First-principles data

Formula, Symmetry, Case, Theory, Result
YbHgSn, P63mc, (0001) plane strained biaxially by -1%, DFT-r2SCAN, lowest optical phonon at the zone centre (negative if imaginary) 54.57 cm⁻¹
nickel diselenide, P-3m1, -, DFT (LDA), lowest optical phonon at the zone centre (negative if imaginary) 121.3 cm⁻¹
LaCu2Ga2, P4/nmm, -, PET-OMat-S (machine-learned potential), lowest optical phonon at the zone centre (negative if imaginary) 35.05 cm⁻¹
Ta2W2Cu, C2/m, in the unit cell of Ta2W2Mo, DFT-PBEsol, lowest optical phonon at the zone centre (negative if imaginary) 64.11 cm⁻¹
CsSr2SbO, P4/mmm, -, vdW-DF-C09, lowest optical phonon at the zone centre (negative if imaginary) -56.43 cm⁻¹
AlGaSnI6, R3, -, rVV10, lowest optical phonon at the zone centre (negative if imaginary) 26.10 cm⁻¹
YAgSe2, C2/m, (010) plane strained biaxially by +1%, DFT-r2SCAN, lowest optical phonon at the zone centre (negative if imaginary) 44.91 cm⁻¹; mean electronic relative permittivity 6.875; long-wavelength refractive index (mean over directions) 2.622
MnFe6Al5, Cmmm, -, MACE-MPA-0 (machine-learned potential), lowest optical phonon at the zone centre (negative if imaginary) 93.48 cm⁻¹
Cu2GaGe3, P-4m2, -, MACE-MPA-0 (machine-learned potential), lowest optical phonon at the zone centre (negative if imaginary) 35.22 cm⁻¹
ordered Mo0.5W0.5Ge2, Cmmm, at 6 gigapascals, DFT-r2SCAN, lowest optical phonon at the zone centre (negative if imaginary) 134.0 cm⁻¹
Rh2Al2Sn, P-3m1, on the lattice of Rh2In2Sn, DFT-HSE06, lowest optical phonon at the zone centre (negative if imaginary) 100.2 cm⁻¹
AlBN2, Pmn21, at 12 gigapascals, DFT-r2SCAN, lowest optical phonon at the zone centre (negative if imaginary) 298.1 cm⁻¹; mean lattice thermal conductivity at 300 K 105.8 W/(m K); mean lattice thermal conductivity at 300 K with a single isotope of each element 108.7 W/(m K)
CsCaP, P4/nmm, (001) plane strained biaxially by +0.5%, DFT-r2SCAN, lowest optical phonon at the zone centre (negative if imaginary) 49.02 cm⁻¹; mean electronic relative permittivity 5.253; long-wavelength refractive index (mean over directions) 2.292; birefringence (extraordinary less ordinary index) -0.053
In2CoNiSb2, R3m, -, DFT-PBEsol, lowest optical phonon at the zone centre (negative if imaginary) 75.94 cm⁻¹
K4H2ClBr, P2/m, (001) plane strained biaxially by -3%, DFT-r2SCAN, lowest optical phonon at the zone centre (negative if imaginary) 57.39 cm⁻¹
TiMoSi4C6, Pmm2, -, MACE-MPA-0 (machine-learned potential), lowest optical phonon at the zone centre (negative if imaginary) 58.30 cm⁻¹